When tetragonal V₄SrO₉ (space group P4/n) is calculated with HSE06, the calculated band gap is 3.97 eV. When Cu4TeSeS2 (space group I-4) is calculated with HSE06, the calculated band gap is 0.00 eV. We ran HSE06 on Cs2CuAs (space group Cmcm) and found that its calculated band gap is 1.74 eV. We ran WC on tetragonal Ga₆NbTi (space group P4/mmm) and found that its calculated band gap is 0.00 eV. We ran r²SCAN+rVV10 on monoclinic C₆H₁₃FO₅ (space group P2₁) and found that its calculated band gap is 5.92 eV. We ran HSE12 on hexagonal CuCo₃Mo₂ (space group P6̄m2) and found that its calculated band gap is 0.00 eV. We ran HSE06 on monoclinic Mo₁₃O₃₃ (space group C2) and found that its calculated band gap is 0.00 eV. When monoclinic TiCl₄ (space group P2₁/c) is calculated with r²SCAN0, the calculated band gap is 5.87 eV. When Cs3Pb2CeSe6 (space group C2/m) is calculated with r²SCAN+rVV10, the calculated band gap is 0.00 eV. We ran r²SCAN on trigonal Ti₃Hf₂N₄ (space group P3̄m1) and found that its calculated band gap is 0.00 eV. When H2Ca2O3 (space group P-3m1) (-0.8% uniaxial strain along [11-20]) is calculated with HLE17, the calculated band gap is 5.51 eV. We ran HISS on orthorhombic VMgCa₂O₄ (space group Cmmm) (remark: not the ground state) and found that its calculated band gap is 4.09 eV.